Simulation summary

## Mg3NiIr2 in Cmmm
r²SCAN results
Fermi-level density of states: 0.37 per eV per atom

## Sr4YTe5 in I4/m
r2SCAN+rVV10 results
Fermi-level density of states: 0.30 per eV per atom

## Th2CuSi3 in P-6m2
r²SCAN results
Fermi-level density of states: 0.37 per eV per atom

## V3Cr3Sn2 in R32
r²SCAN results
Fermi-level density of states: 0.34 per eV per atom

## V2CuAl in I4/mmm
r²SCAN results
Fermi-level density of states: 0.50 per eV per atom

## La2NSe in R3m
r²SCAN results
Fermi-level density of states: 0.26 per eV per atom

## MoSi2-type Hf2Cu in I4/mmm
r²SCAN results
Fermi-level density of states: 0.47 per eV per atom

## rock-salt gallium monotelluride in Fm-3m
r²SCAN results
Fermi-level density of states: 0.37 per eV per atom

## NaV3Cl8 in R-3m
r2SCAN+U+rVV10 results
Fermi-level density of states: 0.24 per eV per atom

## NiPt5Al2 in Pbam
r²SCAN results
Fermi-level density of states: 0.45 per eV per atom